DFT results

marshite (CuI)
functional: AM05
volume of the unit cell (8 atoms): 212.9 Å³

RbSc2F7 [Cmmm]
functional: r2SCAN meta-GGA
unit cell volume (20 atoms): 286.0 Å³

HfZr2MoO8 [P-4m2, tetragonal]
functional: GGA-PBE
unit cell volume (12 atoms): 132.4 Å³

Sn2GeC5 [Pmm2]
functional: GGA-PBEsol
volume of the conventional unit cell (8 atoms): 117.0 Å³

KRb2BiF6 [R3, rhombohedral]
functional: GGA-PBEsol
cell volume V (hexagonal axes): 649.5 Å³
number of formula units Z: 3

cubic perovskite PbMoO3
functional: PBEsol+U
unit cell volume (Z = 1): 63.08 Å³
volume per atom: 12.62 Å³

β-MgMoO4
functional: GGA-PBEsol
unit cell volume (48 atoms): 642.0 Å³

Cu2Ag3In4 [C2/m, monoclinic]
functional: r2SCAN meta-GGA
unit cell volume (18 atoms): 354.1 Å³

HfVO4 [P2_1/c, monoclinic]
functional: PET-OMat-S (machine-learned potential)
unit cell volume: 137.9 Å³
number of atoms in the cell: 12

Y6P3TeS2 [C2/m, monoclinic]
functional: HSE06 hybrid DFT
unit cell volume: 556.0 Å³
number of atoms in the cell: 24

Hf3Ti3NiAl2 [Amm2, orthorhombic]
functional: GGA-PBEsol
cell volume: 315.1 Å³
number of formula units Z: 2

Au2P3TeI2 [Pm, monoclinic]
functional: optB88-vdW
cell volume V (Z = 1): 212.7 Å³
volume per atom: 26.58 Å³

TaAs [I4_1md, tetragonal]
functional: GGA-PBEsol
unit cell volume (Z = 4): 136.7 Å³
volume per atom: 17.08 Å³

Ag4Cl3Br [P4/mmm]
functional: GFN1-xTB (tight binding)
unit cell volume: 159.2 Å³
number of formula units Z: 1

Pb2LuTaO6 [R3, rhombohedral]
functional: HSE06 hybrid DFT
volume of the unit cell (hexagonal axes, 30 atoms): 434.1 Å³
volume per atom: 14.47 Å³

PdPtAl [Pnma]
functional: r2SCAN meta-GGA
conventional cell volume: 173.4 Å³
number of formula units Z: 4

HfSeTe [P-6m2, hexagonal]
functional: PBE+D3(BJ)
unit cell volume: 158.5 Å³
number of atoms in the cell: 6

HfTiSnSe5S [Cm, monoclinic]
functional: HSE06+D3
cell volume (Z = 2): 444.8 Å³

CoCN2 [P6_3/mmc, hexagonal]
functional: r2SCAN meta-GGA
volume of the unit cell (Z = 2): 70.72 Å³

Sc2I3Cl [C2/m, monoclinic]
functional: r²SCAN+rVV10
unit cell volume: 751.9 Å³
number of formula units Z: 4

HfSiO4 [Fmmm, orthorhombic]
functional: GGA-PBEsol
unit cell volume (Z = 8): 1127 Å³

Li2BaPt3 [P6/mmm, hexagonal]
functional: r2SCAN meta-GGA
conventional cell volume: 108.0 Å³
number of atoms in the cell: 6

UPt2GaSi [P4/nmm, tetragonal]
functional: r2SCAN meta-GGA
unit cell volume: 180.8 Å³
number of formula units Z: 2

Fe5Co3Ni2 [P4/mmm, tetragonal]
functional: r2SCAN meta-GGA
conventional cell volume: 114.5 Å³
number of atoms in the cell: 10